First-principles data

Gd contact to InGaAs2(001) by r2SCAN with HSE06 band edges (remark: this method failed a lab check: a barrier's change between two contacts on one III–V crystal; this method failed a lab check: a barrier's change between two nitrides or other such compounds on Si or Ge; 4f levels left out) => electron barrier -0.278 eV, hole barrier 0.797 eV
TaSi2 on 3C-SiC(001) by r2SCAN with HSE06 band edges (remark: this method failed its lab check) => electron barrier 0.26 eV, hole barrier 1.96 eV [observed: TaSi2 on SiC (6H): Schottky barrier for electrons 0.71 eV (n-type, as-deposited, Au/Ta-Si-N overlayers, ideality 1.55)]
NbC contact to Ge(001) by r2SCAN with HSE06 band edges (remark: this method failed its lab check) => electron barrier 0.57 eV, hole barrier 0.08 eV
CaGe contact to Ga2AsSb(110) by r2SCAN with HSE06 band edges (remark: this method failed its lab check) => electron barrier -0.04 eV, hole barrier 0.46 eV